Calculated properties

Q: What does r2SCAN+rVV10 give for Ag$_{2}$AlGaTe$_{4}$ (I$\bar{4}$2m, #121)?
A: The crystallographic density D$_{x}$ is 5.66 g/cm³, the E$_{hull}$ (compound itself excluded from the hull) is 32 meV/atom and the cohesive energy E$_{c}$ is 3.21 eV atom⁻¹.

Q: What does r²SCAN give for wurtzite-stannite CdCu$_{2}$S$_{4}$Si?
A: The Fröhlich coupling constant α for electrons is 0.409, the polaron binding energy for electrons is 14 meV, the polaron mass for electrons is 0.25 m₀, the dimensionless Fröhlich hole–phonon coupling constant is 0.850, the hole-polaron binding energy E$_{b}$ is 29 meV and the effective mass of the hole polaron is 1.1 m₀.

Task: estimate the r2SCAN+rVV10 with HSE06 band edges result for a S$_{Br}$ center in indium tribromide (InBr$_{3}$) (R$\bar{3}$, #148) (in the growth that favours it most).
Answer: ΔH$_{f}$ (E$_{F}$ = E$_{VBM}$ + E$_{g}$/2) 1.58 eV

Task: estimate the GGA-PBEsol result for C$_{4}$Si$_{3}$Ta (Amm2, #38).
Answer: lowest ω$_{opt}$(Γ) (< 0 if imaginary) 119.6 cm-1